r²SCAN run on BaCdSiO4 (Ama2) finished: magnetic moment = 0.00 μB per formula unit
r²SCAN+rVV10 run on Bi2S5Sn (Pnma) finished: magnetic moment = 0.00 μB per formula unit
r²SCAN+rVV10 run on LiNbO3-type zinc metatitanate (R3c) finished: magnetic moment = 0.00 μB per formula unit
r²SCAN run on CdSiN2 (I-42d) finished: magnetic moment = 0.00 μB per formula unit
r²SCAN run on As4SSc5 (Immm) finished: magnetic moment = 0.00 μB per formula unit
r²SCAN run on CaGe2 (calcium digermanide) (I4_1/amd) finished: magnetic moment = 0.00 μB per formula unit
r²SCAN run on CoFe15P64 (C2) (remark: the magnetic order is undecided) finished: magnetic moment = 0.00 μB per formula unit
r²SCAN run on CaCeSi4 (P6/mmm) finished: magnetic moment = 0.00 μB per formula unit